Computed values

formula  space group  case  functional  remark  result  experiment
CaMgCu10  Pmmm  -  r²SCAN, from the optical spectrum  -  plasma frequency of the conduction electrons 5.95 eV  -
thallium indium disulfide (TlInS2)  R-3m  -  r²SCAN  -  average ħω_LO 25 meV  -
MoFe3B4  Pmmn  dilute Cu solute  r²SCAN  -  E_sol(Cu) 1.07 eV; Cu dissolution enthalpy under solute-saturated conditions 1.07 eV; Cu-induced volume change per dopant atom 0.6 Å3; heat of solution at saturation minus that from the element 0.00 eV  -
RbIn4I5  I4/m  biaxially strained by +1.5% in the (001) plane  HSE  -  calculated direct band gap 2.498 eV; energy relative to the unstrained structure 1.927 meV atom⁻¹; avg. in-plane stress (+ = tension) 0.433 GPa  -
Ba4SnTe5  I4/mmm  -  r²SCAN+rVV10 shifted to the HSE06 gap  -  calculated optical absorption onset relative to Eg 0.00 eV; direct optical absorption onset E_onset at 10 μm⁻¹ 1.74 eV; direct contribution to the absorption coefficient at 589 nm 30 per μm; theoretical maximum power conversion efficiency of a 0.5 μm thick solar cell from direct absorption 32.3 %  -
TbNi2B2C  I4/mmm  -  r²SCAN  -  n(C 2p) per atom summed over filled states 3.3; centre of gravity of the occupied C 2p states with respect to the Fermi energy -5.03 eV  -
InVSbO6  C2/c  -  r²SCAN+U  -  n(In 5s) per atom summed over filled states 0.5; mean energy of the filled indium 5s states measured from the valence band edge -6.24 eV; n(In 5p) per atom summed over filled states 0.7; mean energy of the filled indium 5p states measured from the valence band edge -4.70 eV; n(V 3d) per atom summed over filled states 2.9; mean energy of the filled vanadium 3d states measured from the valence band edge -3.37 eV  -
cubic Ag(111)/SiO2(101) [I-42d] Schottky contact  -  -  r²SCAN+rVV10 with HSE06 band edges  this method failed a lab check: a barrier's change between two metals on one substrate  n-type barrier height 3.44 eV; p-type barrier height 4.39 eV  Ag on SiO2 (amorphous): Schottky barrier for electrons 4.2 eV (film, metal Fermi level to oxide conduction band edge)
O1-nickel dioxide  -  -  GGA-PBEsol  -  calculated direct band gap 1.205 eV  -
CoB2S4O16  P21/c  -  r²SCAN+U  -  average atomic basin volume of cobalt from Bader analysis 9.2 Å3; average atomic basin volume of boron from Bader analysis 1.1 Å3; average atomic basin volume of sulfur from Bader analysis 3.5 Å3; average atomic basin volume of oxygen from Bader analysis 15.1 Å3  -
C9H15NO7  P21  -  r²SCAN+rVV10  -  n(N 2p) per atom summed over filled states 3.9; mean energy of the filled nitrogen 2p states measured from the valence band edge -8.12 eV  -
orthorhombic zinc germanium nitride  Pna21  -  r²SCAN  -  band-gap shift per unit pressure 32.6 meV/GPa; calculated band gap volume deformation potential -6.06 eV; calculated hydrostatic deformation potential of the lowest direct gap (dE/d ln V) -6.06 eV; bulk modulus 186 GPa  -
Zr(0001)–ML GeSe interface  -  -  r²SCAN+rVV10  the sheet didn't stay whole  unrelaxed separation energy per unit area 4.58 J/m^2; work function Φ of the contact 4.30 eV; ΔE_vac on adding the sheet 0.599 eV  -
ordered CdTe0.5Se0.5  P-4m2  selenium vacancy (VSe)  r²SCAN+rVV10 with HSE06 band edges  further charges may be stable  zero-phonon transition energy for electron capture by the q = +1 defect 0.98 eV; average phonon energy for electron capture in charge state +1 11 meV; classical CC-diagram barrier to nonradiative electron trapping by a defect of charge +1 0.02 eV  -
PbCl2-type thorium(IV) sulfide  Pnma  -  r²SCAN  -  ΔHf -2.31 eV/atom  formation enthalpy -626.3 kJ/mol, or -2.164 eV/atom (298 K)
15R-zinc(II) sulfide  -  holes  r²SCAN + spin-orbit coupling  -  thermoelectric power at 600 K and a carrier density of 1e+18 cm⁻³ 661 uV/K; thermoelectric power at 600 K and a carrier density of 1e+19 cm⁻³ 463 uV/K; thermoelectric power at 600 K and a carrier density of 1e+20 cm⁻³ 271 uV/K; thermoelectric power at 600 K and a carrier density of 1e+21 cm⁻³ 110 uV/K  -